| formula | symmetry | theory | result |
|---|---|---|---|
| MnRuRhGe | F4̄3m | r2SCAN meta-GGA | cell volume (16 atoms) 217.9 Å³; volume per atom 13.62 Å³ |
| Co₃Ga₂ | P4/mmm | r2SCAN meta-GGA | unit cell volume 116.0 Å³; number of atoms in the cell 10; volume per atom 11.60 Å³ |
| CoPdSi | F4̄3m | PET-OMat-S (machine-learned potential) | unit cell volume (12 atoms) 166.8 Å³ |
| Bi₁₅Te₂₂ | Cm | r²SCAN+rVV10 | unit cell volume (74 atoms) 3091 Å³ |